Q: What does r2SCAN+rVV10 shifted to the HSE06 gap give for GdNaBr4 (P-1)?
A: The refractive index in the long-wavelength limit is 1.85, the ε_inf is 3.44, the refractive index at 589 nm is 1.89, the zero-frequency electronic birefringence Δn(0) is 0.033, the Δn(589 nm) is 0.037 and the reciprocal dispersive power is 33.

Task: estimate the r2SCAN result for a (021)-oriented monazite-type lanthanum vanadate surface.
Answer: surface energy γ 0.66 J/m²

Q: What does r2SCAN with HSE06 band edges give for Mg vacancy in MgBeS2 (I-42d) (in the growth that favours it most)?
A: The energy of defect formation with the Fermi level at the gap centre is 1.43 eV.

Task: estimate the r2SCAN result for RhV (Cmmm).
Answer: ρ 9.51 g cm⁻³, energy relative to competing phases -43 meV/atom, E_coh per atom 5.50 eV/atom and D(EF) 0.46 per eV per atom